CoCrMn2N [P4/mmm, tetragonal]
functional: DFT (r2SCAN)
CIELAB lightness L*: 76
redness (a*): -4
CIELAB yellow-blue coordinate b*: 6
chroma (C*_ab): 7

CeMoBO6 [P21/c]
functional: r²SCAN+U
G-modulus: 38.0 GPa
elastic modulus (E): 100 GPa
ν: 0.32
density: 4.98 g/cm^3
bulk modulus: 88.4 GPa
A_U: 0.73

B2Rh3Tm [P6/mmm, hexagonal]
functional: DFT (r2SCAN)
formation energy from the elements: -0.79 eV atom⁻¹

PtTe2Ti6 (10-10) surface [P-62m, hexagonal], 18.7 Å slab
functional: DFT-PBEsol
γ_surf: 1.46 J/m²